Calculated properties

When orthorhombic AgMg2GaS4 in No. 31 is calculated with HSE06, the cell volume is 357.1 Å³ and the number of atoms in the cell is 16.
We ran PET-OMat-S (machine-learned potential) on tetragonal LaCo2Ge2 in No. 139 and found that its cell volume is 173.0 Å³, its number of atoms in the cell is 10 and its volume per atom is 17.30 Å³.
We ran r²SCAN on hexagonal Cs3NiS3 in No. 176 and found that its cell volume is 570.9 Å³ and its number of atoms in the cell is 14.
When rhombohedral RbMnBr4 in No. 148 is calculated with PBE, the cell volume (hexagonal axes) is 1904 Å³, the number of atoms in the cell is 54 and the volume per atom is 35.25 Å³.
When chalcopyrite MgSiP2 in I-42d is calculated with HSE06, the cell volume (16 atoms) is 332.8 Å³.
When trigonal HfNb3Ga2C2 in No. 156 is calculated with r2SCAN+rVV10, the cell volume (8 atoms) is 117.7 Å³ and the volume per atom is 14.71 Å³.
When PtCu2 in I4/mmm is calculated with PBE, the cell volume (6 atoms) is 79.26 Å³ and the volume per atom is 13.21 Å³.
We ran PET-OMat-S+D3(BJ) (machine-learned potential) on orthorhombic SnSSe in No. 31 and found that its cell volume is 290.9 Å³ and its number of atoms in the cell is 12.
We ran r²SCAN on trigonal SrZnO2 in No. 152 and found that its cell volume is 182.2 Å³, its number of atoms in the cell is 12 and its volume per atom is 15.18 Å³.
When hexagonal AuLi in No. 194 is calculated with PET-OMAD-S (machine-learned potential), the cell volume is 72.10 Å³ and the number of atoms in the cell is 4.
When tetragonal TaSbS5 in No. 107 is calculated with PBEsol (remark: doubtful: it relaxed to a cell whose proportions differ from the given one's by over 8%), the cell volume (14 atoms) is 446.2 Å³.
When tetragonal ZrV2Ru3 in No. 123 is calculated with r²SCAN, the cell volume is 88.57 Å³ and the number of formula units Z is 1.
When tetragonal Li4Cu9AlAs2Cl2 in No. 99 is calculated with r²SCAN, the cell volume is 255.2 Å³, the number of formula units Z is 1 and the volume per atom is 14.18 Å³.
When rutile (TiO2) is calculated with GFN1-xTB (tight binding), the cell volume (6 atoms) is 55.58 Å³.
We ran WC on hexagonal CdTe in No. 186 and found that its cell volume (4 atoms) is 135.2 Å³ and its volume per atom is 33.79 Å³.
We ran PBEsol on tetragonal ordered Mg0.6Cd0.4O in No. 139 and found that its cell volume (20 atoms) is 222.7 Å³.